First-principles data

SrCaMn2O5 (Pmmm); DFT (PBEsol); unit-cell volume (Z = 1) 106.2 Å³
Lu<sub>3</sub>O<sub>4</sub> (Pnma); r2SCAN meta-GGA; unit-cell volume (28 atoms) 350.3 Å³
α-Ti; SevenNet-l3i5 (machine-learned potential); unit-cell volume (2 atoms) 34.73 Å³
NbPdTa (P4/nmm); DFT-LDA; unit-cell volume 97.38 Å³; number of formula units Z 2
CaH<sub>6</sub>IrLi (R3m); r2SCAN meta-GGA; unit-cell volume (hexagonal axes, Z = 3) 312.1 Å³
CaZn12 (I4/mmm); r2SCAN meta-GGA; unit-cell volume (Z = 2) 399.1 Å³; volume per atom 15.35 Å³
Ag2SnBr6 (Fm-3m); r2SCAN meta-GGA; unit-cell volume 1078 Å³; number of formula units Z 4
IrNi<sub>3</sub>Te<sub>8</sub> (C2/m); r2SCAN+rVV10; unit-cell volume 557.3 Å³; number of atoms in the cell 24
NbRu<sub>2</sub>Y (Fm-3m); r2SCAN meta-GGA; unit-cell volume 277.4 Å³; number of atoms in the cell 16
BaSr5ZrO8 (Immm); rigid-ion Morse (force field); unit-cell volume 548.2 Å³; number of formula units Z 2
SeZn; DFT (PBEsol); unit-cell volume 178.4 Å³; number of formula units Z 4
CuHf<sub>2</sub>N<sub>4</sub>Y (Cmcm); PET-OMat-S (machine-learned potential); unit-cell volume 387.5 Å³; number of formula units Z 4
NaPaRb<sub>2</sub>Te<sub>4</sub> (P2/m); r2SCAN+rVV10; unit-cell volume (8 atoms) 302.6 Å³
Nb<sub>2</sub>Se (P4/nmm); HSE06+D3(BJ); unit-cell volume 103.2 Å³; number of atoms in the cell 6; volume per atom 17.20 Å³
O<sub>32</sub>Sn<sub>16</sub>Ti<sub>7</sub>Zr (I222); r2SCANh; unit-cell volume 1739 Å³; number of formula units Z 2; volume per atom 15.53 Å³
CaHgO2 (R-3m); DFT (PBE); unit-cell volume (hexagonal axes) 214.8 Å³; number of formula units Z 3
InMn<sub>2</sub>Pd<sub>8</sub> (C2/m); r2SCAN meta-GGA; unit-cell volume (Z = 2) 336.4 Å³
Ba<sub>2</sub>HfTe<sub>6</sub>Zr (P-3m1); DFT (PBE); unit-cell volume 348.8 Å³; number of formula units Z 1; volume per atom 34.88 Å³
ZnSi2As2Te2 (P-421m); HSE06 hybrid DFT; unit-cell volume 358.4 Å³; number of formula units Z 2
BaO<sub>2</sub>Sc<sub>2</sub> (I4/mmm); r2SCAN+rVV10; unit-cell volume (Z = 2) 241.9 Å³
CsF<sub>3</sub>Ge (R3c); SevenNet-0 (machine-learned potential); unit-cell volume (hexagonal axes, Z = 6) 692.4 Å³
H<sub>4</sub>O<sub>16</sub>Si<sub>9</sub> (I-4); r2SCAN+rVV10; unit-cell volume 883.3 Å³; number of atoms in the cell 58; volume per atom 15.23 Å³
K3Sb (P63/mmc); vdW-DF-cx; unit-cell volume 338.2 Å³; number of atoms in the cell 8
HfIn<sub>6</sub>Zr<sub>5</sub> (Immm); r2SCAN meta-GGA; unit-cell volume (Z = 2) 524.1 Å³; volume per atom 21.84 Å³